{"compound": "Fe2Zn2Ge", "space_group": "P-3m1", "method": "HSEsol", "electronic DOS in a window of about ±0.2 eV centered on the Fermi energy [states/eV per atom]": 0.244, "spin polarization near EF [%]": -23.51, "maximum spin magnetic moment on a single atom [μB]": 2.863}
{"compound": "YCo2BGe", "space_group": "I4mm", "method": "HSE06", "electronic DOS in a window of about ±0.2 eV centered on the Fermi energy [states/eV per atom]": 0.324}